{"compound": "tetragonal CdZnTe₂ (112) [zincblende (110)] deposited on tetragonal InGaSb₂ (112) [zincblende (110)], fit 2", "method": "r²SCAN+rVV10 with HSE06 band edges", "remark": "not checked against measurements", "valence-band offset (CdZnTe₂ minus InGaSb₂) [eV]": -0.77, "conduction-band offset (CdZnTe₂ minus InGaSb₂) [eV]": 0.65}
{"compound": "hexagonal SrCuAs (101̄0) deposited on cubic ZnSe₂ (100)", "method": "r²SCAN+rVV10 with HSE06 band edges", "valence-band offset (SrCuAs minus ZnSe₂) [eV]": 1.16, "conduction-band offset (SrCuAs minus ZnSe₂) [eV]": 0.03}
{"compound": "tetragonal BaSrTi₂O₆ (110) [perovskite (100)] deposited on cubic CaS (100)", "method": "r²SCAN+rVV10 with HSE06 band edges", "valence-band offset (BaSrTi₂O₆ minus CaS) [eV]": -1.72, "conduction-band offset (BaSrTi₂O₆ minus CaS) [eV]": -1.81}
{"compound": "cubic GaP (110) deposited on tetragonal SnO₂ (100), fit 2", "method": "r²SCAN+rVV10 with HSE06 band edges", "valence-band offset (GaP minus SnO₂) [eV]": 2.60, "conduction-band offset (GaP minus SnO₂) [eV]": 1.96}
{"compound": "chalcopyrite AgGaTe₂ (101) deposited on chalcopyrite AgAlTe₂ (101), fit 2", "method": "r²SCAN+rVV10 with dielectric-dependent hybrid r²SCAN band edges", "remark": "not checked against measurements", "valence-band offset (AgGaTe₂ minus AgAlTe₂) [eV]": 0.33, "conduction-band offset (AgGaTe₂ minus AgAlTe₂) [eV]": -0.80}
{"compound": "Pm-3m LaAlO3(110) on R3c BiAlO3(11-20)", "method": "r²SCAN+rVV10 with HSE06 band edges", "valence-band offset (LaAlO₃ minus BiAlO₃) [eV]": -0.195, "conduction-band offset (LaAlO₃ minus BiAlO₃) [eV]": 0.993}
{"compound": "Fm-3m SrO(100) on I41/a CaMoO4(001)", "method": "r²SCAN+rVV10 with HSE06 band edges", "valence-band offset (SrO minus CaMoO₄) [eV]": 3.21, "conduction-band offset (SrO minus CaMoO₄) [eV]": 3.17}
{"compound": "hexagonal MoTe₂ (0001) deposited on cubic SrZrO₃ (100)", "method": "r²SCAN+rVV10 with HSE06 band edges", "valence-band offset (MoTe₂ minus SrZrO₃) [eV]": 1.14, "conduction-band offset (MoTe₂ minus SrZrO₃) [eV]": -2.50}
{"compound": "tetragonal Ba₄As₂O (001) deposited on SiC (110) (F4̄3m)", "method": "r²SCAN+rVV10 with HSE06 band edges", "valence-band offset (Ba₄As₂O minus SiC) [eV]": 0.91, "conduction-band offset (Ba₄As₂O minus SiC) [eV]": -0.18}
{"compound": "trigonal ZrS₂ (0001) deposited on cubic SnTe (100)", "method": "r²SCAN+rVV10 with HSE06 band edges", "valence-band offset (ZrS₂ minus SnTe) [eV]": -1.76, "conduction-band offset (ZrS₂ minus SnTe) [eV]": -0.340}
{"compound": "cubic BN (110) deposited on cubic BeS (110)", "method": "r²SCAN+rVV10 with HSE06 band edges", "valence-band offset (BN minus BeS) [eV]": -0.34, "conduction-band offset (BN minus BeS) [eV]": 1.37}
{"compound": "Fm-3m Cs2TeCl6(111) on R-3m Bi2Te2S(0001)", "method": "r²SCAN+rVV10 with HSE06 band edges", "valence-band offset (Cs₂TeCl₆ minus Bi₂Te₂S) [eV]": -1.31, "conduction-band offset (Cs₂TeCl₆ minus Bi₂Te₂S) [eV]": 1.64}
{"compound": "R-3m CuGaO2(11-20) on P63/mmc WSe2(0001)", "method": "r²SCAN+rVV10 with HSE06 band edges", "valence-band offset (CuGaO₂ minus WSe₂) [eV]": -0.117, "conduction-band offset (CuGaO₂ minus WSe₂) [eV]": 0.908}
{"compound": "tetragonal BaSrTi₂O₆ (110) [perovskite (100)] deposited on orthorhombic Bi₂TeO₆ (010)", "method": "r²SCAN+rVV10 with HSE06 band edges", "valence-band offset (BaSrTi₂O₆ minus Bi₂TeO₆) [eV]": 0.311, "conduction-band offset (BaSrTi₂O₆ minus Bi₂TeO₆) [eV]": 0.650}
{"compound": "cubic TiPtGe (100) deposited on cubic BaZrO₃ (100), fit 2", "method": "r²SCAN+rVV10 with HSE06 band edges", "valence-band offset (TiPtGe minus BaZrO₃) [eV]": 4.01, "conduction-band offset (TiPtGe minus BaZrO₃) [eV]": 0.833}
{"compound": "cubic BeS (100) deposited on cubic BAs (100), fit 3", "method": "HSE06", "remark": "this method missed its lab check", "valence-band offset (BeS minus BAs) [eV]": -1.77}